| Formula | Symmetry | Method | Stiffness matrix element C11 [GPa] | Stiffness matrix element C12 [GPa] | Stiffness matrix element C13 [GPa] | Stiffness matrix element C33 [GPa] | Stiffness matrix element C44 [GPa] |
|---|---|---|---|---|---|---|---|
| Rb2CuAuCl6 | I4/mmm | PET-OMat-S (machine-learned potential) | 23.52 | 10.95 | 4.00 | 26.02 | -2.65 |